Calculations on IrAgNiAl9 [P4mm] with PBE yield a volume of the conventional unit cell (12 atoms) of 182.6 Å³. With r2SCAN, we obtain for cubic RhPdInSn [F-43m, #216] a volume of the conventional unit cell of 276.0 Å³ and a number of formula units Z of 4. Calculations on cubic HfSiO$_{4}$ [F-43m, #216] with AM05 yield a volume of the conventional unit cell of 551.2 Å³ and a number of formula units Z of 4. Calculations on orthorhombic GeTiO$_{3}$ [Amm2, #38] with MS2 yield a volume of the conventional unit cell of 120.2 Å³, a number of atoms in the cell of 10 and a volume per atom of 12.02 Å³. With PBE, we obtain for tetragonal Sr$_{2}$HfTiO$_{6}$ [I4/m, #87] a volume of the conventional unit cell (20 atoms) of 261.5 Å³. Calculations on AlB2-type LuB$_{2}$ with PBEsol yield a volume of the conventional unit cell (3 atoms) of 32.74 Å³. With HSE06, we obtain for tetragonal PtNi$_{4}$Al$_{5}$ [P4/mmm, #123] a volume of the conventional unit cell (Z = 1) of 122.8 Å³ and a volume per atom of 12.28 Å³. Calculations on tetragonal Pb$_{2}$FeNbO$_{6}$ [P4/mmm, #123] with PBE yield a volume of the conventional unit cell (10 atoms) of 130.4 Å³ and a volume per atom of 13.04 Å³. Calculations on Ga2S3 [Imm2] with r2SCAN yield a volume of the conventional unit cell (10 atoms) of 219.4 Å³. Calculations on cubic PbTiO$_{3}$ with optB88-vdW yield a volume of the conventional unit cell of 63.07 Å³, a number of atoms in the cell of 5 and a volume per atom of 12.61 Å³. With r2SCAN, we obtain for tetragonal PrNiGe [P4/nmm, #129] a volume of the conventional unit cell (6 atoms) of 121.6 Å³. Calculations on Heusler HfNi$_{2}$Al with MACE-MPA-0 (machine-learned potential) yield a volume of the conventional unit cell (Z = 4) of 225.3 Å³. With r2SCAN, we obtain for rhombohedral La$_{2}$GeS [R-3m, #166] a volume of the conventional unit cell (hexagonal axes) of 343.3 Å³, a number of formula units Z of 3 and a volume per atom of 28.61 Å³. Calculations on cubic Ti$_{2}$MnIr [Fm-3m, #225] with r2SCAN yield a volume of the conventional unit cell of 222.9 Å³, a number of formula units Z of 4 and a volume per atom of 13.93 Å³. With HSE06, we obtain for tetragonal MgPd$_{2}$Zn [P4/mmm, #123] a volume of the conventional unit cell of 59.80 Å³, a number of formula units Z of 1 and a volume per atom of 14.95 Å³. With PBEsol, we obtain for Cs2AuInH6 [Cm] a volume of the conventional unit cell of 405.5 Å³, a number of atoms in the cell of 20 and a volume per atom of 20.27 Å³.